First-principles data

r2SCAN + spin-orbit coupling predicts that electrons in FeGa3 (space group P42/mnm) (remark: The undoped crystal's own electrons and holes change the coefficient by 10 μV/K or more up to 10¹⁹ per cm³ at 600 K and up to 10²⁰ at 900 K, and the second set's often at heavier doping and lower temperature too. Those values hang on the gap, and on giving electrons and holes the same relaxation time. HSE06 gives these bands a gap of 0.94 eV) has a peak thermoelectric power factor per relaxation time at room temperature for a thermopower magnitude of 100 μV/K or more of 9.8 ×10¹⁰ W/(m K² s).
r2SCAN+rVV10 predicts that half-Heusler NdPdBi (T = 600 K) has a κL of 2.5 W/m-K, a κ_lat without phonon-isotope scattering of 2.5 W/m-K, a lattice thermal conductivity at a grain size of 100 nm of 1.8 W/m-K, a phonon thermal diffusivity of 1.6 mm²/s, a constant-volume heat capacity of 1.58 MJ/(m³ K) and a heat-capacity-weighted anharmonic phonon linewidth as a percentage of frequency of 2.1.
DFT-r2SCAN gives TaNi5Pt6 (space group Cmmm, no. 65) a formation enthalpy of -0.33 eV per atom.
r2SCAN with HSE06 band edges gives Te on Al's site in ScAlTeO6 (space group P-31c) (in the growth that favours it most) (remark: further charges may be stable) a defect formation energy at mid-gap of 2.55 eV.
DFT-PBEsol predicts that NaLi2Sb (space group Fm-3m, no. 225) has a V/N of 19.4 Å3/atom.
DFT-r2SCAN gives Ti4SbAsN2 (space group P-6m2, no. 187) a formation enthalpy of -1.28 eV per atom.
r2SCAN + spin-orbit coupling predicts that electron carriers in SmBi2O4I (space group P4/mmm, no. 123) has a highest power factor normalised by the relaxation time at room temperature of 2.3 ×10¹⁰ W/(m K² s), a highest power factor normalised by the relaxation time at 600 K of 6.0 ×10¹⁰ W/(m K² s) and a highest power factor normalised by the relaxation time at 900 K of 9.7 ×10¹⁰ W/(m K² s).
DFT-r2SCAN predicts that YIr2Al10 (space group Cmcm, no. 63) (remark: metallic, and in good metals electrons carry most of the heat) has a K/G of 1.60, a speed of longitudinal sound waves of 6.36 km s⁻¹, a shear-wave speed cs of 3.71 km s⁻¹, an average sound velocity of 4.12 km s⁻¹, a Debye temp. of 486 K and a theoretical minimum κL of 1.2 W/m-K.
DFT-PBEsol predicts that MgRhCuIn (space group Pmmm, no. 47) has a K0 of 123 GPa.
DFT-r2SCAN predicts that the Mn2Co4GeSi (100) surface (space group P4/mmm, no. 123) has a specific surface energy of 2.23 J m⁻².
r2SCAN+rVV10 with HSE06 band edges gives the Rh(001)–HfO2(001) (baddeleyite structure) interface a Schottky barrier height for electrons of 2.22 eV.
DFT-HSE06 predicts that C3H12CuN2O9S (space group P-1, no. 2) has a calculated lowest direct bandgap of 4.31 eV.